Calculated properties

When Sc3Bi2Sb (space group Immm) is calculated with r2SCAN+rVV10, the elastic constant (C11) is 116 GPa, the elastic constant (C12) is 24.2 GPa, the elastic constant (C13) is 63.0 GPa, the elastic constant (C22) is 156 GPa, the elastic constant (C23) is 24.0 GPa and the elastic constant (C33) is 116 GPa.